With DFT-HSE06, we obtain for monoclinic AgO4S (C2/c) a maximum local magnetic moment of 0.55 μB, a spontaneous magnetization of 0.00 T and a magnetic energy difference ΔE = E_other − EFM (lowest-energy other order) of -1 meV per magnetic atom.
With DFT-r2SCAN, we obtain for cubic Li-Eu-Ir compound LiEu2Ir (Fm-3m) a maximum local magnetic moment of 6.77 μB, a spontaneous magnetization of 1.78 T, a magnitude of the spin polarization at the Fermi level of 72 % and a magnetic energy difference ΔE = E_other − EFM (lowest-energy other order) of 10 meV per magnetic atom.